According to LDA, AlYF6 (Fm-3m) has a conventional cell volume (32 atoms) of 483.2 Å³ and a volume per atom of 15.10 Å³. At the r2SCAN+D3(BJ) level, SnNbS3Se (Cm) shows a conventional cell volume (Z = 4) of 553.5 Å³ and a volume per atom of 23.06 Å³. At the PBE+D3(BJ) level, InGaS2 (P-6m2) shows a unit-cell volume of 191.0 Å³, a number of formula units Z of 2 and a volume per atom of 23.88 Å³. According to PET-OMat-S (machine-learned potential), YVAl6 (I4mm) has a unit cell volume of 274.8 Å³ and a number of formula units Z of 2. At the PBEsol level, LiCsGeF6 (P312) shows a cell volume V of 150.2 Å³ and a number of formula units Z of 1. At the vdW-DF-cx level, Hf3S4Se2 (P3m1) shows a unit cell volume of 203.6 Å³, a number of formula units Z of 1 and a volume per atom of 22.62 Å³. At the PBEsol level, Ag2ZnSnS4 (Fmm2) shows a unit cell volume (Z = 4) of 711.9 Å³ and a volume per atom of 22.25 Å³. At the r2SCAN level, ScZr (Pnma) shows a volume of the unit cell (Z = 4) of 190.9 Å³. At the r2SCAN level, ZnY2SrO5 (Imm2) shows a volume of the unit cell (Z = 2) of 243.9 Å³. At the r2SCAN level, Na5Sr2Bi3 (I4/mmm) shows a cell volume of 698.9 Å³ and a number of formula units Z of 2. At the HSE06+D3(BJ) level, K2ThI2Br4 (C2/m) shows a volume of the conventional unit cell of 729.7 Å³ and a number of atoms in the cell of 18. At the PET-OMat-S (machine-learned potential) level, ordered Cd0.2Hg0.8S (Imm2) shows a cell volume (20 atoms) of 536.0 Å³ and a volume per atom of 26.80 Å³. According to LDA, Au2Sc3CsTe6 (C2/m) has a unit cell volume (Z = 2) of 691.5 Å³. According to PBE+U, Mo2FeRbO8 (P-3m1) has a unit cell volume of 224.5 Å³, a number of formula units Z of 1 and a volume per atom of 18.71 Å³. At the HSE06+D3 level, Sr2TeBr2 (R-3m) shows a conventional cell volume (hexagonal axes, 15 atoms) of 565.3 Å³. According to PBEsol, vacancy-ordered double perovskite Cs2TeCl6 (Fm-3m) has a volume of the unit cell (36 atoms) of 1134 Å³ and a volume per atom of 31.49 Å³.